First-principles data

formula; space group; theory; remark; magnetic moment [μB/formula unit]
La2FeInO6; P21/c; r2SCAN+U; -; 0.00
CsHSeO4; P21/c; r2SCAN+rVV10; -; 0.00
Fe2PtAl3; P4/mmm; r2SCAN+rVV10; -; 0.30
Ni2InSbO6; R3; r2SCAN; -; 0.00
Ga3SbSe2Br2; Imm2; HSE06; -; 0.00
Co5Si; P-62m; PBEsol; "doubtful; another spin order may be lower"; 5.98
Zr2GeN4; Cmce; r2SCAN; -; 0.00
BaLa2GeS2; P-3m1; r2SCAN+rVV10; -; 0.00
Pt3CdGa2; R3m; r2SCAN; -; 0.00
SrRh6SiSb3; P-6m2; r2SCAN; -; 0.00
CsCdSb; P-6m2; HSEsol; -; 0.00
K3Ni2SbO6; P63/mcm; r2SCAN+U; -; 0.00
NbMoSn2; P-3m1; r2SCAN; -; 0.00
LaRuFe2O6; R3; PBEsol; another spin order may be lower; 1.00
CdMn2O4; I41/a; r2SCAN; not the ground state; 8.00
OsRhGeP7; P1; r2SCAN; -; 0.00
Ca2Rh3Be; P63/mmc; r2SCAN; -; 0.00
RbHg(NO3)Br2; P63/mmc; r2SCAN+rVV10; -; 0.00
CaTcH8; I4mm; r2SCAN; -; 0.00
MnPdNiGe; F-43m; revTPSS; another spin order may be lower; 4.06
Sr4Os6O19; I23; r2SCAN; -; 0.00
MnGa2Se4; I-4; HSE06; other calculations of this phase find no net moment; 5.00
CaHf2B6; P6/mmm; r2SCAN; -; 0.00
stannite CuZn2InS4; I-42m; HSE06; -; 0.00